Calculated properties

Calculations on CuZnCa4O6 (C2/m) with HSE06 yield a calculated band gap of 2.72 eV.